Calculated properties

r2SCAN gives L21 Ru<sub>2</sub>VGe a cell volume (16 atoms) of 214.1 Å³.

PBEsol+SOC predicts that Be<sub>5</sub>Zr (space group P6/mmm, No. 191) has a unit cell volume (6 atoms) of 61.42 Å³.